Calculated properties

r2SCAN+rVV10 predicts that monoclinic KTl2IrBr8 (P2/m) has a wavelength (dip in reflectance) of 540 nm and a reflectance (dip in reflectance) of 13 %.
r2SCAN meta-GGA predicts that Cu2FeSnS4 (I-42m) (at 300 K) has a median free path (heat carriers) of 160 nm, a median speed (heat carriers) of 2.4 km/s and a median lifetime (heat carriers) of 66 ps.
HSE06 hybrid DFT gives hexagonal CaCd7O8 (P-6m2) a net moment of 0.00 μB per atom.
r2SCAN+rVV10 shifted to the HSE06 gap predicts that monoclinic Ba2AuP3 (P21/c) has a calculated onset above band gap of 0.14 eV, an onset of direct absorption at 10 per μm of 1.50 eV, a direct absorption at 589 nm of 34 per μm and an efficiency of an ideal solar cell 0.5 μm thick by direct absorption of 25.5 %.
r2SCAN+rVV10 and r2SCAN predicts that half-Heusler ThRhSb has a largest shear thickness coupling k2 of 0.8 %, a largest clamped film e31f of 0.38 C/m² and a largest harvesting figure of 0.63 GPa.
r2SCAN meta-GGA predicts that tetragonal Ni2CuZn3 (P4/mmm) has an energy of formation of -0.20 eV per atom.
r2SCAN meta-GGA gives MoPt9In2 (P4/mmm) a mean Bader charge (Mo) of 1.31 e, a mean Bader charge (Pt) of -0.39 e and a mean Bader charge (In) of 1.11 e.
r2SCAN meta-GGA predicts that the (110) surface of Ra2LuMoO6 (Fm-3m) (11.8 Å film) has a work function of 2.80 eV.
r2SCAN+rVV10 predicts that monoclinic Sr2SiSe2S2 (P21/m) (for T = 300 K) has a cubic forces at classical thermal displacements percent of harmonic of 18, a four phonon percent of heat carrying phonons scattering of 23 and a tunnelling percent of conductivity of 16.
r2SCAN meta-GGA gives S_i in cubic RbPrB12 (Fm-3m) (remark: 4f moments left out) a binding energy of one added S atom of -3.86 eV, a volume that one added S atom takes up of 30.7 Å³ and a change of the cell's net moment with one S atom added of 0.00 μB.
r2SCAN meta-GGA predicts that hexagonal ScZnGa (P-6m2) has a shear modulus of 68.9 GPa, a Young's modulus of 165 GPa, a Poisson ratio of 0.20, a density of 5.77 g/cm³, a hydrostatic bulk modulus of 88.6 GPa and a universal anisotropy index of 0.31.
GGA-PBEsol predicts that a (100) slab of orthorhombic ZrIrSi (Pnma) (thickness t = 6.5 Å) has a density of states within about 0.2 eV of the Fermi level of 0.774 states/eV per atom.
r2SCAN meta-GGA predicts that tetragonal NaCu2AsS4 (I-42m) has a distance to the next valence band of 0.16 eV.
r2SCAN meta-GGA predicts that orthorhombic IrSbS (Pca21) has a bulk modulus of 153 GPa.
r2SCAN+U gives tetragonal Mg30ZnMnO32 (P4/mmm) an electron density of states mass of 0.24 m_e, an effective density of conduction states at 300 K of 3e+18 per cm³, a distance to the next conduction band of its spin of 1.05 eV, a distance to the conduction bottom of the other spin of 0.08 eV, a hole mass of 3.5 m_e and a hole density of states mass of 3.9 m_e.
r2SCAN meta-GGA gives TbCuSi (P63/mmc) an electrons per atom (filled shells, Tb 5d) of 2.2, a band centre from the Fermi level (filled shells, Tb 5d) of -2.76 eV, an electrons per atom (filled shells, Cu 3d) of 9.7, a band centre from the Fermi level (filled shells, Cu 3d) of -3.61 eV, an electrons per atom (filled shells, Si 3p) of 3.4 and a band centre from the Fermi level (filled shells, Si 3p) of -2.61 eV.
HSE06 hybrid DFT gives a chemically disordered alloy of (YxLa1−x)2O3 (x = 0.75) (Ia-3) a calculated band gap with spin-orbit coupling of 5.32 eV, a calculated least direct gap of 5.47 eV and a calculated gap bowing of 0.89 eV.
r2SCAN+rVV10 with HSE06 band edges gives Cl on O's site in C19H13BrO3S (P-1) (site 2i at 0.25 0.84 0.4, in equilibrium with the phases into which the crystal would decompose) a formation energy with Fermi level in mid gap of 1.56 eV.
phonons alone in r2SCAN, at 300 K predicts that orthorhombic Hf2Nb9Tc (Pmm2) has a mean free path of electrons at 300 K in r2SCAN of 2.1 nm.
BEEF-vdW gives rhombohedral MoGeO2 (R-3m) a density of states within about 0.4 eV of the Fermi level of 0.348 states/eV per atom.
HSE06 hybrid DFT gives Ti2Pd2GaSb (Ama2) (at 5 GPa) a calculated smallest direct gap of 0.929 eV.
r2SCAN meta-GGA predicts that tetragonal NiRuIr2 (P4/mmm) has a site moments (Ni) of 0.56 μB, a site moments (Ru) of -0.08 μB and a site moments (Ir) of 0.13 μB.
a dielectric-dependent hybrid+SOC predicts that LaLuO3/La0.5Bi0.5ScO3 on BaSnO3(001) has a hole barrier from the first layer into the second of -0.258 eV, a calculated first layer's gap of 6.608 eV and a calculated second layer's gap of 3.858 eV.
Boltzmann equation in r2SCAN gives delta-LaB3O6 a share of the lattice thermal conductivity that is tunnelling between modes at 300 K by the Boltzmann equation in r2SCAN of 10.24 %, a ratio of the best direction's lattice thermal conductivity to the worst's at 300 K by the Boltzmann equation in r2SCAN of 1.04, a lattice thermal conductivity in its worst direction at 300 K by the Boltzmann equation in r2SCAN of 5.76 W/(m K), a mean width of the phonons, as a share of their frequency, in r2SCAN at 300 K of 1.3 % and a mean lattice thermal conductivity at 300 K by the Boltzmann equation in r2SCAN of 5.89 W/(m K).